Computed values

- AuSe [C2/m]: r2SCAN density 9.15 g cm⁻³, energy above the convex hull of competing phases -91 meV atom⁻¹, energy of cohesion 3.09 eV atom⁻¹
- Pt4CuAl [P2/m]: r2SCAN density 16.68 g cm⁻³, energy above the convex hull of competing phases 76 meV atom⁻¹, energy of cohesion 5.51 eV atom⁻¹, density of states at the Fermi level 0.46 per eV per atom